DFT results

Task: estimate the r2SCAN with HSE06 band edges result for a film of ScGe on Ge(110).
Answer: E$_{c}$ − E$_{F}$ at the interface 0.60 eV and E$_{F}$ − E$_{v}$ at the interface 0.06 eV

Q: What does r2SCAN with HSE06 band edges give for a film of NbIr$_{3}$ on O-terminated diamond(001) (remark: this method failed its lab check)?
A: The E$_{c}$ − E$_{F}$ at the interface is 3.32 eV and the E$_{F}$ − E$_{v}$ at the interface is 1.97 eV.

Task: estimate the r2SCAN+rVV10 with HSE06 band edges result for the LiZn(100) [Fd$\bar{3}$m]/CdZnTe$_{2}$(100) [P$\bar{4}$m2] [zincblende (110)] interface (remark: this method failed a lab check: a barrier's change between two metals on one substrate).
Answer: E$_{c}$ − E$_{F}$ at the interface 0.41 eV and E$_{F}$ − E$_{v}$ at the interface 1.12 eV

Q: What does r2SCAN with HSE06 band edges give for a film of Ga on SiGe(110) (remark: this method failed a lab check: a barrier's change between two contacts on one III–V crystal; this method failed a lab check: a barrier's change between two nitrides or other such compounds on Si or Ge)?
A: The E$_{c}$ − E$_{F}$ at the interface is 0.85 eV and the E$_{F}$ − E$_{v}$ at the interface is 0.18 eV.

Task: estimate the r2SCAN+rVV10 with HSE06 band edges result for 1L-h-BN in contact with Ru(11$\bar{2}$0).
Answer: E$_{c}$ − E$_{F}$ at the interface 2.245 eV and E$_{F}$ − E$_{v}$ at the interface 3.376 eV

Task: estimate the r2SCAN with HSE06 band edges result for a film of Dy on AlP(110) (remark: this method failed a lab check: a barrier's change between two contacts on one III–V crystal; this method failed a lab check: a barrier's change between two nitrides or other such compounds on Si or Ge; 4f levels left out).
Answer: E$_{c}$ − E$_{F}$ at the interface 0.434 eV and E$_{F}$ − E$_{v}$ at the interface 1.82 eV

Q: What does r2SCAN with HSE06 band edges give for a film of TiGe$_{2}$ on 6H-SiC(000$\bar{1}$) (remark: this method failed its lab check)?
A: The E$_{c}$ − E$_{F}$ at the interface is 1.05 eV and the E$_{F}$ − E$_{v}$ at the interface is 1.86 eV.

Task: estimate the r2SCAN+rVV10 with HSE06 band edges result for 1L-GaTe in contact with Sb(01$\bar{1}$2) (remark: this method failed a lab check: a barrier's change between two contacts, against spectra).
Answer: E$_{c}$ − E$_{F}$ at the interface 0.726 eV and E$_{F}$ − E$_{v}$ at the interface 1.40 eV

Q: What does r2SCAN+rVV10 with HSE06 band edges give for R32 Ni3S2(21-31) on Cmc21 Si2N2O(110) (remark: this method failed a lab check: a barrier's change between two metals on one substrate)?
A: The E$_{c}$ − E$_{F}$ at the interface is 4.54 eV and the E$_{F}$ − E$_{v}$ at the interface is 2.11 eV.

Task: estimate the r2SCAN with HSE06 band edges result for a film of Pd$_{2}$B on β-Ga$_{2}$O$_{3}$(100) (remark: this method failed its lab check).
Answer: E$_{c}$ − E$_{F}$ at the interface 0.78 eV and E$_{F}$ − E$_{v}$ at the interface 3.40 eV

Task: estimate the r2SCAN+rVV10 with HSE06 band edges result for the Ag(100) [Fm$\bar{3}$m]/AlGaN$_{2}$(010) [Pmc2$_{1}$] [wurtzite (10-10)] interface, coincidence cell 2 (remark: this method failed a lab check: a barrier's change between two metals on one substrate).
Answer: E$_{c}$ − E$_{F}$ at the interface 2.31 eV and E$_{F}$ − E$_{v}$ at the interface 2.08 eV

Task: estimate the r2SCAN+rVV10 with HSE06 band edges result for the Pd$_{3}$Sn(100) [Pm$\bar{3}$m]/Cu$_{2}$ZnSnSe$_{4}$(100) [I$\bar{4}$] interface (remark: this method failed a lab check: a barrier's change between two metals on one substrate).
Answer: E$_{c}$ − E$_{F}$ at the interface 0.31 eV and E$_{F}$ − E$_{v}$ at the interface 0.45 eV

Q: What does r2SCAN with HSE06 band edges give for a film of ZrIr$_{3}$ on GaAs(110) (remark: this method failed its lab check)?
A: The E$_{c}$ − E$_{F}$ at the interface is 0.83 eV and the E$_{F}$ − E$_{v}$ at the interface is 0.40 eV.

Task: estimate the r2SCAN+rVV10 with HSE06 band edges result for the AuSn(10$\bar{1}$0) [P6$_{3}$/mmc]/InGaAs$_{2}$(112) [P$\bar{4}$m2] [zincblende (110)] interface (remark: this method failed a lab check: a barrier's change between two metals on one substrate).
Answer: E$_{c}$ − E$_{F}$ at the interface 0.16 eV and E$_{F}$ − E$_{v}$ at the interface 0.40 eV

Q: What does r2SCAN+rVV10 with HSE06 band edges give for 1L-MoSSe (S side down) in contact with NiSi$_{2}$(111) (remark: this method failed a lab check: a barrier's change between two contacts, against spectra)?
A: The E$_{c}$ − E$_{F}$ at the interface is 0.326 eV and the E$_{F}$ − E$_{v}$ at the interface is 1.621 eV.

Task: estimate the r2SCAN+rVV10 with HSE06 band edges result for 1L-GeS in contact with NbC(100) (remark: this method failed a lab check: a barrier's change between two contacts, against spectra).
Answer: E$_{c}$ − E$_{F}$ at the interface 0.513 eV and E$_{F}$ − E$_{v}$ at the interface 1.886 eV

Task: estimate the r2SCAN with HSE06 band edges result for a film of WIr on Ge(111) (remark: this method failed its lab check).
Answer: E$_{c}$ − E$_{F}$ at the interface 0.62 eV and E$_{F}$ − E$_{v}$ at the interface 0.03 eV

Q: What does r2SCAN+rVV10 with HSE06 band edges give for the TaC(100) [Fm$\bar{3}$m]/BaMg$_{2}$P$_{2}$(0001) [P$\bar{3}$m1] interface (remark: this method failed a lab check: a barrier's change between two metals on one substrate)?
A: The E$_{c}$ − E$_{F}$ at the interface is 0.52 eV and the E$_{F}$ − E$_{v}$ at the interface is 1.24 eV.

Task: estimate the r2SCAN with HSE06 band edges result for a film of TiSb$_{2}$ on Si(001) (remark: this method failed its lab check).
Answer: E$_{c}$ − E$_{F}$ at the interface 0.47 eV and E$_{F}$ − E$_{v}$ at the interface 0.65 eV

Q: What does r2SCAN with hybrid band edges give for amorphous Si0.6Sn0.4O2 on GaN (remark: a learned potential made the glass; this method failed a lab check: barrier for electrons)?
A: The band offset CBM(Si$_{0.6}$Sn$_{0.4}$O$_{2}$) − CBM(GaN) is 0.167 eV.

Q: What does r2SCAN+rVV10 with HSE06 band edges give for the Cu$_{3}$Al(021) [Pmmn]/WS$_{2}$(0001) [P6$_{3}$/mmc] interface (remark: this method failed a lab check: a barrier's change between two metals on one substrate)?
A: The E$_{c}$ − E$_{F}$ at the interface is 0.64 eV and the E$_{F}$ − E$_{v}$ at the interface is 0.87 eV.

Q: What does r2SCAN+rVV10 with HSE06 band edges give for Cu (110) deposited on Tl2PtCl6 (110), fit 3 (remark: this method failed a lab check: a barrier's change between two metals on one substrate)?
A: The E$_{c}$ − E$_{F}$ at the interface is 0.264 eV and the E$_{F}$ − E$_{v}$ at the interface is 2.30 eV.

Q: What does r2SCAN+rVV10 with HSE06 band edges give for HfO$_{2}$(100) (polar orthorhombic hafnia structure) with an Ag(001) overlayer?
A: The E$_{c}$ − E$_{F}$ at the interface is 1.77 eV.

Q: What does r2SCAN+rVV10 with HSE06 band edges give for the MgPd(110) [Pm$\bar{3}$m]/MoS$_{2}$(0001) [R3m] interface (remark: this method failed a lab check: a barrier's change between two metals on one substrate)?
A: The E$_{c}$ − E$_{F}$ at the interface is 0.493 eV and the E$_{F}$ − E$_{v}$ at the interface is 0.918 eV.

Task: estimate the r2SCAN result for Mo in place of Ni at the interface of NiGe(001) on Ge(001) (1.03×10¹⁴ per cm²) (remark: the Fermi level reaches a band edge; an idealized interface; this method failed its lab check).
Answer: electron injection barrier at the contact 0.35 eV and φ$_{B}$,p 0.00 eV

Task: estimate the r2SCAN with HSE06 band edges result for a film of Ca$_{5}$Si$_{3}$ on c-BN(001) (remark: this method failed its lab check).
Answer: E$_{c}$ − E$_{F}$ at the interface 3.15 eV and E$_{F}$ − E$_{v}$ at the interface 2.63 eV

Task: estimate the r2SCAN+rVV10 with HSE06 band edges result for the Ti$_{2}$GaN(0001) [P6$_{3}$/mmc]/KLuS$_{2}$(0001) [R$\bar{3}$m] interface (remark: this method failed a lab check: a barrier's change between two metals on one substrate).
Answer: E$_{c}$ − E$_{F}$ at the interface 3.04 eV and E$_{F}$ − E$_{v}$ at the interface 0.237 eV

Task: estimate the r2SCAN with HSE06 band edges result for a film of VGe$_{2}$ on SiGe(001).
Answer: E$_{c}$ − E$_{F}$ at the interface 0.685 eV and E$_{F}$ − E$_{v}$ at the interface 0.349 eV

Task: estimate the r2SCAN+rVV10 with HSE06 band edges result for Pm-3m CoAl(110) on R3c Ag3AsS3(11-20) (remark: this method failed a lab check: a barrier's change between two metals on one substrate).
Answer: E$_{c}$ − E$_{F}$ at the interface 0.942 eV and E$_{F}$ − E$_{v}$ at the interface 0.835 eV

Q: What does r2SCAN+rVV10 with HSE06 band edges give for the BaNbO$_{3}$(110) [Pm$\bar{3}$m]/SiGe(110) [F$\bar{4}$3m] interface (remark: this method failed a lab check: a barrier's change between two metals on one substrate)?
A: The E$_{c}$ − E$_{F}$ at the interface is 0.89 eV and the E$_{F}$ − E$_{v}$ at the interface is 0.11 eV.

Q: What does r2SCAN with HSE06 band edges give for a film of Mo$_{3}$Si on InP(110) (remark: this method failed a lab check: a barrier's change between two contacts on one III–V crystal; this method failed a lab check: a barrier's change between two nitrides or other such compounds on Si or Ge)?
A: The E$_{c}$ − E$_{F}$ at the interface is 0.22 eV and the E$_{F}$ − E$_{v}$ at the interface is 1.11 eV.

Q: What does r2SCAN with HSE06 band edges give for a film of Re$_{2}$P on AlN(0001) (remark: this method failed its lab check)?
A: The E$_{c}$ − E$_{F}$ at the interface is 1.92 eV and the E$_{F}$ − E$_{v}$ at the interface is 3.69 eV.